DFT results

| formula | symmetry | case | theory | remark | κ<sub>l</sub>,avg at room temperature from r²SCAN+U [W/m-K] | lattice thermal conductivity along the least conductive direction at room temperature (BTE, r2SCAN+U) [W/m-K] | ratio of maximum to minimum directional lattice thermal conductivity at room temperature from the Boltzmann transport equation with r2SCAN+U |
|---|---|---|---|---|---|---|---|
| cubic zinc nickel oxide ZnNi<sub>3</sub>O<sub>4</sub> | Pm-3m, No. 221 | temperature: 300 | Boltzmann equation in r²SCAN+U | without scattering by spins | 28.7 | 28.66 | 1.00 |
| orthorhombic manganese vanadium oxide MnVO<sub>4</sub> | Cmcm, No. 63 | temperature: 300 | Boltzmann equation in r²SCAN+U | without scattering by spins | 6.43 | 5.16 | 1.37 |